Simulation summary

## potassium manganese vanadium oxide KMnVO<sub>4</sub> (space group I-4)
r2SCAN+U results
theoretical band gap E<sub>g</sub>: 3.04 eV

## sodium iron boride NaFeB<sub>4</sub> (space group Pbam)
a learned potential, quasi-harmonic to first order, on a structure that the potential relaxed and DFT didn't results
average linear thermal expansion coefficient at room temperature (machine-learning potential): 8.2 10⁻⁶/K
mean α<sub>L</sub> (ML potential, 300–1000 K): 10.9 10⁻⁶/K
Grüneisen γ (300 K, ML potential): 1.25
thermal pressure coefficient at room temperature from a machine-learning potential: 3.80 MPa/K
lattice thermal expansion coefficient (1/a)(da/dT) at room temperature with an ML potential: 8.3 10⁻⁶/K
coefficient of thermal expansion in the b direction at room temperature calculated with a machine learning interatomic potential: 7.5 10⁻⁶/K

## InTe (space group Fm-3m), -1% biaxial strain in the (111) plane
DFT-r2SCAN results
electrical resistivity at 300 K: 23.5 μΩ-cm

## intermetallic AlPb<sub>3</sub> (space group Pm-3m)
EAM (force field) results
cell volume per atom: 27.4 Å3/atom

## mercury beryllium telluride HgBe<sub>4</sub>Te<sub>5</sub> (space group I-4)
DFT-HSE06 results
magnetic moment: 0.00 μB per atom

## germanium diiodide (space group Pmmn)
r2SCAN+D4 results
E<sub>form</sub>: -0.27 eV per atom
measured: GeI2 (P-3m1): formation enthalpy -88.002 kJ/mol (298 K)

## ordered Cs<sub>0.5</sub>Na<sub>0.5</sub>AgTe (space group P-6m2)
DFT-HSE06 results
theoretical band gap E<sub>g</sub>: 1.07 eV

## TlI-type tin monosulfide
r2SCAN+rVV10 results
lowest optical phonon frequency: -94 cm⁻¹
maximum zone-center phonon frequency with LO-TO splitting: 295 cm⁻¹

## KAlZr2O6 (space group P4/mmm), on the lattice of KScZr2O6
DFT-PBEsol results
remark: doubtful: the gap is so narrow that the bands may be crossed or inverted
theoretical lowest direct bandgap: 0.428 eV

## triclinic RbGaSi2Te6 (space group P1)
r2SCAN+rVV10 results
magnetic moment: 0.00 μB per atom

## cubic RbK2CrF6 (space group Fm-3m)
r2SCAN+U results
theoretical E<sub>g</sub> (direct): 4.32 eV

## TlCu2I3 (space group Cmcm)
DFT-r2SCAN results
cell volume per atom: 32.7 Å3/atom